Computed values

We ran r²SCAN+rVV10 on Po<sub>2</sub>Th (P-3m1) and found that its density of states effective mass for electrons is 4.7 m₀, its effective DOS N<sub>c</sub> (T = 300 K) is 2.6e+20 per cm³, its gap to the next-higher conduction band is 0.73 eV, its hole effective mass m<sub>p</sub>* is 0.85 m₀, its hole density-of-states effective mass is 2.6 m₀ and its 300 K effective density of valence-band states N<sub>V</sub> is 1.1e+20 per cm³.
When Ag<sub>5</sub>GaMg<sub>6</sub> (Cmmm) is calculated with r²SCAN, the CIELAB lightness L* is 92, the CIELAB a* (+ red, − green) is 0.00, the colour coordinate b* is -1 and the metric chroma C*<sub>ab</sub> is 1.
When O<sub>6</sub>Pb<sub>3</sub>Sn (R-3) (under 1.5 GPa) is calculated with r²SCAN, the min. optical phonon freq. at Γ (imag. as negative) is 61.35 cm^-1.
We ran rMS-RPBEl on BaAs3 (P21/c) (on the lattice of BaP3) and found that its computed minimum vertical band gap is 1.178 eV.
When VAu2 (Immm) is calculated with GGA-PBEsol, the spin-resolved plasma frequency ω<sub>p</sub> (each spin) is 1.7 eV, the DOS at E<sub>F</sub> per spin channel is 0.43 per eV per atom, the EPC constant λ (each spin) is 0.18 and the transport EPC parameter in each spin channel is 0.21.
We ran r²SCAN on GeNb<sub>2</sub>Pd<sub>2</sub>Si (Pmc2<sub>1</sub>) and found that its K<sub>0</sub> is 197 GPa.
We ran r²SCAN and r²SCAN+rVV10 on Al<sub>3</sub>InTe<sub>4</sub> (P6<sub>3</sub>mc) and found that its high-frequency dielectric constant is 7.39, its ε<sub>ionic</sub> is 1.61, its RI is 2.72, its refractive index anisotropy (Δn) is 0.320, its reflectance in the transparent region below the gap is 0.214 and its electronic part of the polarisability (α<sub>el</sub>) is 42.0 Å³ per formula unit.
When N<sub>2</sub>OZr<sub>2</sub> (P1) is calculated with r²SCAN, the bulk modulus divided by modulus of rigidity is 2.13, the P-wave velocity V<sub>P</sub> is 7.73 km/s, the transverse speed of sound is 4.15 km/s, the mean sound velocity v<sub>m</sub> is 4.64 km/s, the Debye temperature (Θ<sub>D</sub>) is 587 K and the κ<sub>min</sub> is 1.6 W m⁻¹ K⁻¹.
When CrIr<sub>3</sub>Y<sub>2</sub> (R-3m) is calculated with r²SCAN, the K<sub>0</sub> is 174 GPa.
We ran r²SCAN+rVV10 on Bi<sub>2</sub>InSe<sub>4</sub> (R-3m) and found that its density of states at the Fermi level with spin-orbit coupling is 0.83 per eV per atom.
We ran r²SCAN on TiGeSb (P4/nmm) and found that its single-crystal elastic constant C11 is 206 GPa, its single-crystal elastic constant C12 is 70.4 GPa, its single-crystal elastic constant C13 is 48.9 GPa, its single-crystal elastic constant C33 is 219 GPa, its single-crystal elastic constant C44 is 83.9 GPa and its single-crystal elastic constant C66 is 109 GPa.
We ran r²SCAN on Sr2Zn5In (Cmcm) and found that its ε′(633 nm) is -9.9 and its dielectric loss factor ε″ at 633 nm wavelength is 18.